First-principles data

At the PBEsol level, V4GaC2 (Cmcm) (compare: mixture) shows a PBEsol band gap of 0.00 eV. At the PBEsol level, Sc3NiAl3Si2 (P-62m) shows an electron-phonon resistivity at 300 K of 29.2 μΩ-cm. According to r2SCAN+U+rVV10, CsBaCrCl6 (P312) has a calculated min. direct gap of 3.11 eV. At the r2SCAN+rVV10 level, Tl4PoO (P21/m) shows an oxygen 2p occupation number per atom of 4.9 and an O 2p-band center vs. E_F (occupied states) of -3.03 eV. According to r2SCAN+U, Sr2YFe2AlO7 (Ima2) has an energy above the convex hull of 62 meV per atom and a ρ of 4.91 g/cm³. At the HSE06 level, Pr3GaSe2 (Immm) (remark: 4f levels left out) shows a calculated energy band gap of 0.00 eV. At the PBEsol level, Rb2PdAsP (P21/m) (+2.4% biaxial (001) strain at constant perpendicular cell length) (remark: doubtful) shows an average electronic part of the relative permittivity of 7.290 and an isotropically averaged refractive index n(λ → ∞) of 2.700. At the SevenNet-0 (machine-learned potential) level, Ti2MoGe2 (P4/mbm) shows a heat of formation of -0.66 eV/atom. At the PET-OMat-S (machine-learned potential) level, SnCoGe (F-43m) shows a heat of formation of -0.05 eV/atom. According to HISS, SrCuSi (P63/mmc) (remark: without LO-TO splitting) has an ω_max(Γ) of 293 1/cm. According to r2SCAN+D3(BJ), ordered Ti2Sn0.5Ge0.5AsTe2 (I-42m) (under 6 GPa pressure) (remark: without LO-TO splitting) has an ω_max(Γ) of 300 1/cm. According to r2SCAN+rVV10, PtTe2F (C2/m) (remark: without LO-TO splitting) has an ω_max(Γ) of 383 1/cm. According to r²SCAN, the CsVTeO6(013) surface (Ima2) has a surface energy per unit area of 0.66 J/m². At the r2SCAN shifted to the HSE06 gap level, V3SiS6 (P63/mcm) shows a refractive index extrapolated to infinite wavelength of 4.44, an electronic contribution to the dielectric constant of 19.7, a RI at 589 nm of 4.02, an optical birefringence (λ → ∞) of 0.614, a Δn at 589 nm of 1.343 and an absorption threshold for vertical transitions at α = 1 μm⁻¹ of 0.89 eV. At the r²SCAN level, half-Heusler ZrRhBi shows a K_0 of 134 GPa. At the GW (G0W0@r2SCAN) level, 2H-aluminum monophosphide shows a calculated min. direct gap of 3.59 eV, a Z(VBM) of 0.77 and a QP weight at the CBM of 0.80. In experiments on AlP (zincblende, F-43m), the smallest direct gap is 3.62 eV (298 K). At the r2SCAN with spin–orbit coupling level, holes in YAlTiO5 (Pbam) (remark: The holes are so heavy that they may hop rather than move in bands, which the calculation assumes) shows a Seebeck coefficient at 600 K and a carrier concentration of 1e+18 cm⁻³ of 823 μV/K, a Seebeck coefficient at 600 K and a carrier concentration of 1e+19 cm⁻³ of 624 μV/K, a Seebeck coefficient at 600 K and a carrier concentration of 1e+20 cm⁻³ of 426 μV/K and a Seebeck coefficient at 600 K and a carrier concentration of 1e+21 cm⁻³ of 229 μV/K. According to HISS, the (001) surface of KLiCu2Cl4 (I222) (12.0 Å film) has a VBM depth below vacuum of 6.87 eV. According to r²SCAN, MgFe2Rh4Al (P4/mmm) has a site-projected magnetic moment of Mg of -0.04 μB, a site-projected magnetic moment of Rh of 0.65 μB and a site-projected magnetic moment of Al of -0.04 μB. At the r²SCAN level, Ti2MoC3 (Pnma) shows an unscreened intraband plasma energy of 4.01 eV, a smallest eigenvalue of the unscreened plasma frequency tensor of 2.56 eV, a lowest plasmon frequency of 12.54 eV, a fraction of incident sunlight absorbed by an opaque specimen of 45 %, a luminous transmittance of a 10 nm thick film of 32 % and a spectral extent of optical hyperbolicity of 0.00 eV. At the r²SCAN level, ordered Mg2Ge0.5Si0.5 (P4/mmm) shows an energy above the convex hull of 0.0 meV per atom, a cohesive energy of 2.84 eV/atom and a ρ of 2.57 g/cm³. At the r2SCAN+rVV10 level, YZr2O5Cl (P21/c) shows a ρ of 5.28 g/cm³, an E_hull (compound itself excluded from the hull) of 26 meV per atom and a cohesive energy of 7.22 eV/atom. According to r²SCAN, LiThAsO (P4/nmm) has a Li-site V_zz of -0.047 ×10²¹ V/m², a η_Q(Li) of 0.00, a magnitude of C_Q(Li) of 0.045 MHz, a highest zero-field quadrupole resonance frequency of the Li nuclei of 0.023 MHz, a Th-site V_zz of 23.0 ×10²¹ V/m² and a η_Q(Th) of 0.00. At the r²SCAN level, Cd2ZnSeTe2 (I-4m2) (strained +3.6% in shear between [001] and [100]) shows a lowest zone-centre optic mode frequency (negative when imaginary) of 40.66 1/cm.